Task: estimate the DFT (r2SCAN) result for Zr3MnFe8 [R3m].
Answer: saturation magnetization 1.28 T and Fermi-level spin polarization -11 %

Task: estimate the DFT (r2SCAN) result for Ni$_{5}$RhGe$_{2}$ [Pbam, #55].
Answer: saturation magnetization 0.17 T and Fermi-level spin polarization -68 %

Q: What does r2SCAN+rVV10 give for OsOF5 [Pna21]?
A: The saturation magnetization is 0.13 T.

Q: What does DFT (r2SCAN) give for FeIr$_{6}$Ga$_{5}$ [Immm, #71]?
A: The saturation magnetization is 0.32 T and the Fermi-level spin polarization is -38 %.